Computed values

[r²SCAN with spin–orbit coupling] pyrite-type PtBi₂ (remark: The undoped crystal's own electrons and holes change the coefficient by 10 μV/K or more up to 10²¹ per cm³ at 300 K, up to 10²¹ at 600 K and up to 10²¹ at 900 K, and the second set's often at heavier doping and lower temperature too. Those values hang on the overlap, and on giving electrons and holes the same relaxation time. HSE06 gives these bands no gap): intrinsic thermopower at 300 K with a scattering rate proportional to the density of states = -9 μV/K, intrinsic thermopower at 600 K with a scattering rate proportional to the density of states = -20 μV/K, intrinsic thermopower at 900 K with a scattering rate proportional to the density of states = -25 μV/K
[DFT-HSE06] Sr₃Ga₃Si₂SbO₁₄ in No. 150, In substituting for Ga (In_Ga), site fraction 1/6: calculated largest energy gap near the Fermi level = 5.290 eV, calculated occupied-unoccupied gap = 5.290 eV
[r²SCAN+rVV10] C16H22N10O10 in P-1: C 2p orbital occupancy per atom = 2.9, occupied C 2p band center relative to the valence band maximum = -5.40 eV, H 1s orbital occupancy per atom = 0.7, occupied H 1s band center relative to the valence band maximum = -5.76 eV, O 2p orbital occupancy per atom = 4.5, occupied O 2p band center relative to the valence band maximum = -3.62 eV
[Eliashberg theory (on r²SCAN's linear response, with PBEsol's spin-orbit correction)] HfTaN in No. 129: Sommerfeld coefficient γ (r2SCAN, SOC-corrected where applicable) = 5.12 mJ/(mol K²), superconducting transition temperature from anisotropic Eliashberg theory in r2SCAN, including any correction for spin-orbit coupling = 5.5 K, λ = 0.65, isotropic Eliashberg T_c = 4.1 K, r2SCAN Fermi-surface spread of the superconducting gap Δ_k, including any spin-orbit correction = 96 %, London magnetic penetration depth of the defect-free crystal (r2SCAN plus any SOC correction) = 53 nm
[DFT-r2SCAN] MnGeO in No. 31: worst-axis ρ_0λ = 83.1 ×10⁻¹⁶ Ω m², transport spin polarization = -2 %
[DFT-r2SCAN] SrRuO₄ in No. 141: ΔH_f = -1.78 eV per atom
[DFT-r2SCAN] ScMgIr₄Ga₂ in No. 123 (remark: metallic, and in good metals electrons carry most of the heat): ratio of bulk to shear moduli (K/G) = 1.98, longitudinal wave speed c_L = 5.02 km s⁻¹, transverse elastic wave velocity v_t = 2.76 km s⁻¹, mean acoustic wave velocity = 3.07 km s⁻¹, Debye temperature (Θ_D) = 375 K, minimum lattice thermal conductivity = 0.99 W/m-K
[DFT-r2SCAN] LiGaCl₄(010) surface in No. 14, terminated by Li over Cl: surface energy = 0.11 J m-2
[HSEsol] MnRh₂Ga in No. 225, -0.75% [001] uniaxial strain: volume = 13.4 Å³ per atom
[r²SCAN with spin–orbit coupling] Zr₂CrPt in No. 123: magnetic anisotropy energy (MAE) = 0.10 meV per magnetic atom, net spin magnetization = 0.11 T
[r²SCAN+rVV10] Ta₂TeSe₂ in No. 12: CIELAB lightness = 67, CIE a* = -2, yellowness (b*) = 4, C* (CIELAB color) = 4
[DFT-r2SCAN] Sc₂Cu₂Ga in No. 71: CIELAB lightness = 79, CIE a* = 3, yellowness (b*) = 13, C* (CIELAB color) = 13
[r²SCAN on a learned potential's paths] A15 Mo₃Ge in No. 223, vacancy-mediated Mo self-diffusion, path: the easiest that leads in all three directions: migration barrier E_m for 3D percolation = 3.22 eV
[DFT-r2SCAN] Mg₃Pd₃Au₂ in No. 47: K_0 = 119 GPa
[DFT-r2SCAN] MgHfN₂ in No. 166, at 300 kelvin: intragranular κ_lat along the a axis (grain size 100 nm) = 14 W/m-K, intragranular κ_lat along the b axis (grain size 100 nm) = 14 W/m-K, intragrain lattice thermal conductivity along c for a grain size of 100 nm = 5.2 W/m-K
[DFT-r2SCAN] Fe₃Rh₂Ir₃ in No. 47: K_0 = 255 GPa